| Compound | Space group | Theory | Crystal density [g/cm3] | Energy above the convex hull of competing phases [meV/atom] | E_coh [eV/atom] |
|---|---|---|---|---|---|
| MnNb2TeS3 | Pc, no. 7 | r2SCAN+rVV10 | 5.65 | 59 | 5.18 |